At the PBEsol level, Nb substituting for Ti in TiRh3 (Pm-3m) (1 in 8) shows a substitution energy of 0.28 eV.
According to r2SCAN+rVV10, a film of cubic LiCl(100) on orthorhombic LaAsTe(001) has a work of separation of 0.612 J/m², a shortest distance across of 2.66 Å and an interface dipole of -0.282 eV.
At the r2SCAN level, tetragonal Y2Pt3AgSi4 (#115) shows a nearest neighbours (Pt–Si) of 2.38 Å, a nearest neighbours (Ag–Si) of 2.52 Å and a nearest neighbours (Y–Si) of 3.17 Å.
At the HSE06 level, tetragonal K2HgSnSe4 (#121) (-1.5% biaxial strain in the (001) plane) shows a lowest optical phonon at the zone centre (negative if imaginary) of 39.56 cm⁻¹.
According to r2SCAN, the (010) surface of orthorhombic GdAl (#57) (Gd-terminated, with Al beneath) has an outer atoms move out from slab middle (Gd) of -0.26 Å.
At the PET-OMat-S+D3(BJ) (machine-learned potential) level, bismuthinite (Bi2S3) (#62) (-0.8% uniaxial strain along [001]) shows an energy relative to the unstrained cell of 0.263 meV/atom and a uniaxial stress, positive in tension of -0.456 GPa.
According to PBEsol, HfNi4 (I4/m) has a bulk modulus of 200 GPa.
At the r2SCAN with spin–orbit coupling level, electrons in the conduction band of orthorhombic CuInTiS4 (#74) (remark: The undoped crystal's own electrons and holes change the coefficient by 10 μV/K or more up to 10¹⁹ per cm³ at 300 K, up to 10²⁰ at 600 K and up to 10²⁰ at 900 K, and the second set's often at heavier doping and lower temperature too. Those values, of which some even have their sign reversed, hang on the gap, and on giving electrons and holes the same relaxation time. r2SCAN can close a real gap. HSE06 gives these bands a gap of 0.58 eV) shows a Seebeck coefficient at 300 K (doping 1e+18 per cm³) of 14 μV/K, a Seebeck coefficient at 300 K (doping 1e+19 per cm³) of -75 μV/K, a Seebeck coefficient at 300 K (doping 1e+20 per cm³) of -98 μV/K and a Seebeck coefficient at 300 K (doping 1e+21 per cm³) of -32 μV/K.
According to r2SCAN, monoclinic Pb2BrF3 (#12) has a field gradient Vzz (Br) of -4.87 ×10²¹ V/m², a field gradient's asymmetry (Br) of 0.28, a quadrupole coupling size (Br) of 36.4 MHz and a highest NQR line (Br) of 18.4 MHz.
According to r2SCAN+rVV10, monoclinic KUBr6 (#9) has an electron density of states mass of 7.9 m_e, an effective density of conduction states at 300 K of 5.6e+20 per cm³, a distance to the next conduction band of its spin of 0.00 eV, a hole density of states mass of 24 m_e, an effective density of valence states at 300 K of 2.9e+21 per cm³ and a distance to the next valence band of its spin of 0.00 eV.
At the r2SCAN level, La2Rh2AuSi3 (Amm2) shows an interband ε2 (3 eV) of 13 and an interband ε2 (5 eV) of 9.3.
According to r2SCAN with HSE06 band edges, a vacancy on the oxygen sublattice (V_O) in cubic perovskite SrGeO3 (in the growth that favours it most) (remark: further charges may be stable; The perfect crystal gains by a distortion that a defect or a carrier set off in another calculation, so it is probably unstable at 0 K, and these numbers are for the undistorted form) has a formation energy with Fermi level at valence band top (charge +2) of -3.36 eV, a formation energy with Fermi level at valence band top (charge +1) of -1.38 eV and a formation energy with Fermi level at valence band top (charge 0) of 0.63 eV.
At the r2SCAN with HSE06 band edges level, antisite tellurium on the scandium sublattice (Te_Sc) in orthorhombic Sc(TeO3)F (#52) (site 4d at 0.07 0.25 0.25, in the growth that favours it most) (remark: further charges may be stable) shows a formation energy with Fermi level at valence band top (charge +1) of -0.26 eV, a formation energy with Fermi level at valence band top (charge 0) of 2.63 eV and a formation energy with Fermi level at valence band top (charge -1) of 5.35 eV.
According to r2SCAN with HSE06 band edges, ZrNi3 on GaAs(001) (remark: this method failed its lab check) has an electron barrier of 0.55 eV and a hole barrier of 0.67 eV.
At the r2SCAN level, the (10-1) surface of monoclinic Zn5Ga16Ge3As24 (#3) shows a surface energy of 0.90 J/m2.
According to r2SCAN, La3Y13O24 (C2) has a shear modulus of 59.2 GPa, a Young's modulus of 156 GPa, a Poisson ratio of 0.32, a density of 5.22 g/cm³, a hydrostatic bulk modulus of 141 GPa and a universal anisotropy index of 0.11.